Task: estimate the HSE06 result for hexagonal cesium hexafluorozirconate in P6_3mc, No. 186.
Answer: computed band gap 9.30 eV

Q: What does r²SCAN give for hexagonal calcium metaantimonate in P6_3/mcm, No. 193?
A: The density is 5.14 g/cm³, the energy above competing phases is 18 meV/atom and the cohesive energy is 4.74 eV/atom.

Q: What does r2SCAN+rVV10 give for rhombohedral Cs3Cu2Br2Cl3 in R32, No. 155?
A: The formation energy is -1.49 eV per atom.

Q: What does optB86b-vdW give for trigonal Mo2NbCN2 in P3m1, No. 156?
A: The density of states within about 0.2 eV of the Fermi level is 0.331 states/eV per atom.

Task: estimate the r²SCAN result for TaNbC2 in P-3m1 (remark: doubtful: it includes the strain energy of another functional's geometry).
Answer: formation energy -0.60 eV per atom

Task: estimate the PBEsol result for tetragonal ordered Sn0.5Ge0.5Se2 in I-4, No. 82.
Answer: volume 28.6 Å³ per atom

Q: What does PBE give for tetragonal MoTaW2 in P4/mmm, No. 123?
A: The elastic Debye temperature is 353.7 K.

In experiments on PtGa2 (Fm-3m), a = 5.91 Å (C1 (fluorite or antifluorite type)).
Task: estimate the PBEsol result for fluorite-type PtGa2 in Fm-3m, No. 225.
Answer: lattice constant a 5.922 Å, density 10.70 g/cm³, mean distance to the nearest neighbour 2.564 Å, shortest distance from Ga to its first shell of neighbours 2.564 Å and longest distance from Ga to its first shell of neighbours 2.564 Å